First-principles data

| formula | space group | theory | remark | magnetic moment [μB per formula unit] |
|---|---|---|---|---|
| Ca4RhO6 | R-3c | r2SCAN | - | 1.00 |
| Sb4SiSe8 | F-43m | r2SCAN+rVV10 | - | 0.00 |
| Nb2InN | P-3m1 | r2SCAN | - | 0.00 |
| trigonal CdMnAsI | P3m1 | PBEsol | another spin order may be lower | 4.46 |
| orthorhombic InKF₄ | Cmcm | r2SCAN | - | 0.00 |
| tetragonal Pt₂MnTi | P4/mmm | WC | - | 2.62 |
| triclinic Ti₃Ra₃O₈ | P1̄ | r2SCAN+U | - | 0.00 |
| cubic AlIn₃Sb₄ | P4̄3m | r2SCAN+rVV10 | - | 0.00 |